PET-OMat-S (machine-learned potential) gives Ga4P2AsSb in R3m, #160 a cell volume V (hexagonal axes) of 570.4 Å³, a number of formula units Z of 3 and a volume per atom of 23.77 Å³.
PBE predicts that SnHf3S8 in P-4m2, #115 has a conventional cell volume (12 atoms) of 253.6 Å³.
HSE06 predicts that RhSc3Mn2Na4O10 in P3m1, #156 has a cell volume of 234.2 Å³ and a number of atoms in the cell of 20.
LDA gives PdV5 in Cmmm, #65 a unit cell volume of 153.6 Å³ and a number of formula units Z of 2.
r2SCAN predicts that Sr2YPd4Ga3 in P-4m2 has a unit cell volume of 214.7 Å³ and a number of atoms in the cell of 10.
PET-MAD-S 1.6 (machine-learned potential) gives Li4AsH in I4_1/a, #88 a unit cell volume (Z = 4) of 366.1 Å³.
r2SCAN gives W2SmTlO8 in C2/c, #15 a volume of the conventional unit cell of 658.6 Å³ and a number of formula units Z of 4.
rev-vdW-DF2 gives Ge2Al2O5 in P-3m1 a volume of the conventional unit cell (9 atoms) of 100.2 Å³.
r2SCAN gives CoFe3 in Immm, #71 a unit cell volume (Z = 2) of 92.08 Å³.
r2SCAN predicts that Pb3Hg in P4/mmm, #123 has a cell volume (Z = 1) of 117.6 Å³ and a volume per atom of 29.39 Å³.
r2SCAN gives Cu5RuO4 in P4/mmm a cell volume V of 119.4 Å³ and a number of atoms in the cell of 10.
MACE-MPA-0 (machine-learned potential) gives Cs2HgBiCl6 in P4/mmm a unit cell volume of 359.8 Å³ and a number of atoms in the cell of 10.
PBEsol gives bcc Rb a conventional cell volume (2 atoms) of 173.1 Å³ and a volume per atom of 86.53 Å³.
r2SCAN gives FeScC2 in P4/nmm, #129 a volume of the unit cell of 82.80 Å³, a number of formula units Z of 2 and a volume per atom of 10.35 Å³.
SevenNet-0 (machine-learned potential) predicts that Ni2Cr in Cmcm, #63 has a unit cell volume of 131.7 Å³ and a number of formula units Z of 4.
MS2 gives MgAl2O4 spinel in Fd-3m a cell volume V (Z = 8) of 527.5 Å³.
PET-OMAD-S (machine-learned potential) predicts that Ag4HfSc in P4/mmm, #123 has a volume of the conventional unit cell of 107.8 Å³, a number of atoms in the cell of 6 and a volume per atom of 17.97 Å³.
r²SCAN+rVV10 gives GdCsS2 in R-3m, #166 a unit-cell volume (hexagonal axes, 12 atoms) of 351.6 Å³.
PBE predicts that cadmoselite (CdSe) has a cell volume V (4 atoms) of 118.3 Å³ and a volume per atom of 29.59 Å³.
r²SCAN+rVV10 predicts that SiAs2Te4 in R-3m has a volume of the unit cell (hexagonal axes, Z = 3) of 562.8 Å³.
PBEsol predicts that CuLi4Ni7 in Pm, #6 has a unit cell volume (Z = 1) of 131.1 Å³.
r2SCAN gives ZnMgSi2As4 in I-4, #82 a unit cell volume (16 atoms) of 359.2 Å³ and a volume per atom of 22.45 Å³.
r2SCAN predicts that Sc2YNa3Se6 in C2/m, #12 has a cell volume V (Z = 2) of 572.9 Å³.
r²SCAN+rVV10 gives Tl2RbSbF6 in P1, #1 a volume of the conventional unit cell (Z = 1) of 195.1 Å³.